First-principles data

At the HSE06 level, Sc$_4$AuAg$_2$In (No. 166) shows a density of states within about 0.2 eV of the Fermi level of 0.545 states/eV per atom, a shear modulus (Hill average) of 39.18 GPa, a Young's modulus (Hill average) of 102.4 GPa, an elastic constant C11 of 152.7 GPa, an elastic constant C12 of 66.10 GPa and an elastic constant C13 of 46.46 GPa.

At the r²SCAN+rVV10 level, C$_8$H$_{10}$Br$_2$N$_6$O$_2$Zn (No. 2) shows an energy above hull of 98 meV/atom, a cohesive energy of 4.67 eV/atom and a density of 2.34 g/cm³.

According to r2SCAN, ordered In$_{0.2}$Ga$_{0.8}$P$_{0.6}$As$_{0.4}$ (No. 44) has an electron effective mass of 0.09 m_e.

According to r²SCAN+rVV10 with HSE06 band edges, F on Se's site in CdZn3Se4 (P-4m2) (site 2g at 0 0.5 0.14, in the growth that favours it most) (remark: further charges may be stable) has a formation energy with Fermi level at valence band top (charge +1) of 0.10 eV, a formation energy with Fermi level at valence band top (charge 0) of 1.52 eV and a formation energy with Fermi level at valence band top (charge -1) of 2.79 eV.

According to r2SCAN, Ba$_6$Au$_3$Ge (No. 11) has a formation energy of -0.6 eV/atom.

According to vdW-DF3-opt2, the (110) surface of Ta8Cr (I4/mmm) (20.6 Å film) (remark: doubtful: it includes the strain energy of another functional's geometry) has a surface energy of 2.6 J/m2.

According to r2SCAN, ordered Mg$_{0.5}$Cd$_{0.5}$O (No. 59) has an energy above hull of 69 meV/atom, a cohesive energy of 4.16 eV/atom and a density of 6.22 g/cm³.

At the r2SCAN level, RbOsIrP$_2$ (No. 119) shows a volume of 22 Å³/atom.

At the r²SCAN+rVV10 level, Ca2SnSe3 (Immm) shows an elastic constant (C44) of 21.3 GPa, an elastic constant (C55) of 55.0 GPa and an elastic constant (C66) of 21.4 GPa.

According to HSE06, SrScF$_5$ (No. 71) has a theoretical band gap of 9.0 eV.

At the r2SCAN level, Ta$_3$Al$_2$N (No. 213) shows a field gradient Vzz (Ta) of 24.6 ×10²¹ V/m², a field gradient's asymmetry (Ta) of 0.34, a quadrupole coupling size (Ta) of 1885 MHz, a highest NQR line (Ta) of 399 MHz, a field gradient Vzz (Al) of -1.00 ×10²¹ V/m² and a field gradient's asymmetry (Al) of 0.00.

At the PBE0 level, Y$_{\mathrm{Hf}}$ in polar orthorhombic HfO$_2$ (No. 29) shows a transition level above valence band (0/-1) of 0.96 eV.